## Sc$_{8}$NSe$_{3}$S$_{3}$ [R-3m, rhombohedral]
r2SCAN meta-GGA results
principal EFG component V$_{zz}$ at the S site: 1.42 ×10²¹ V/m²
asymmetry parameter η of the S EFG tensor: 0.48
S quadrupolar coupling constant C$_{Q}$ (absolute value): 2.38 MHz
S NQR frequency ν$_{NQR}$ (highest line): 1.23 MHz

## Hf$_{2}$Ni$_{3}$CuAl$_{2}$ [P3m1, trigonal]
r2SCAN meta-GGA results
E$_{f}$: -0.59 eV atom⁻¹

## Dy$_{2}$NpN$_{4}$ [Pbam, orthorhombic]
r2SCAN meta-GGA results
conduction-band effective mass: 1.30 mₑ

## Sr$_{3}$NiIrO$_{6}$ [R-3c, rhombohedral]
r²SCAN+U results
11 component of the elastic stiffness tensor in Voigt notation: 197 GPa
12 component of the elastic stiffness tensor in Voigt notation: 88.2 GPa
13 component of the elastic stiffness tensor in Voigt notation: 67.6 GPa
33 component of the elastic stiffness tensor in Voigt notation: 243 GPa
44 component of the elastic stiffness tensor in Voigt notation: 50.2 GPa
14 component of the elastic stiffness tensor in Voigt notation: 3.3 GPa

## PbCO$_{2}$Cl [C2/m, monoclinic], iodine-for-chlorine substitution (ICl), 1 out of 8
rVV10 results
theoretical largest E$_{g}$ near the Fermi energy: 2.889 eV
theoretical HOMO-LUMO energy gap ΔE$_{HL}$: 2.889 eV

## Zr5AuSb3 [P63/mcm]
r2SCAN meta-GGA results
DOS(E$_{F}$) (with SOC): 0.40 per eV per atom

## Zn$_{3}$NF$_{3}$ [Pm-3m, cubic]
r2SCAN meta-GGA results
11 component of the elastic stiffness tensor in Voigt notation: 225 GPa
12 component of the elastic stiffness tensor in Voigt notation: 104 GPa
44 component of the elastic stiffness tensor in Voigt notation: 60.1 GPa

## GaAl2Sb3 [Cc], (010) surface, 13.0 Å film
r²SCAN+D4 results
valence band maximum below the vacuum level: 4.96 eV